DFT results

Formula  Symmetry  System  Theory  Remark  Result
Rb2NaLiZn2O4  Cm  -  GGA-PBEsol  -  calculated bandgap 1.66 eV
karrooite (MgTi₂O₅)  Cmcm  Ag_Mg, 1 of 6 replaced  r2SCAN+rVV10  doubtful: it includes the strain energy of another functional's geometry  substitution energy 7.14 eV
rock-salt NbN(100)/anticotunnite Cs₂S(001)  -  -  r2SCAN+rVV10  -  shortest interatomic distance across the interface 2.68 Å; dipole-induced potential shift at the interface 1.81 eV
rhombohedral Cu₃VTe₃S  R3m  -  r²SCAN  -  cell volume per atom 24.1 Å³ per atom
orthorhombic SrAgAl₂Si(010) slab  Imm2  slab thickness = 8.8 Å  r2SCAN+SOC  -  E_vac − EF 3.67 eV
KIr2Sb2  I4/mmm  -  r2SCAN+rVV10  -  modulus of rigidity (G) 29 GPa; elastic modulus (E) 74 GPa
hexagonal Mo₁₅S₁₉(0001) slab  P6₃/m  S-terminated, with 3 Mo, 3 S and S beneath and, on the other side, S-terminated, with 3 Mo, 3 S and Mo₃S₃ beneath  r²SCAN  -  average surface energy of the two slab faces 0.69 J/m^2; isotropic part of the mean tensile surface stress 0.0 N/m
hexagonal NbRhIn  P6₃/mmc  -  r²SCAN  -  absorptive part of the interband relative permittivity at 0.5 eV 15; absorptive part of the interband relative permittivity at 0.75 eV 17; absorptive part of the interband relative permittivity at 1 eV 48; absorptive part of the interband relative permittivity at 1.25 eV 49; absorptive part of the interband relative permittivity at 1.5 eV 40; absorptive part of the interband relative permittivity at 2 eV 29
AgAl(SeO3)2  Pna21  -  r2SCAN with spin–orbit coupling  -  SOC-induced valence-band spin splitting 0.00 meV; conduction band spin-splitting energy 0.00 meV
211 MAX phase Nb₂AlC  -  neutral V_C, C-rich limit  r²SCAN  -  ΔEf 2.47 eV
rhombohedral Ba₃Ru₂IrO₉  R3̄m  -  r²SCAN  has imaginary modes; without LO-TO splitting  top zone-centre optical mode 630 cm-1
CrPd2O6  C2/m  sheet, 1 layer  rVV10  -  cleaving energy 0.44 J/m^2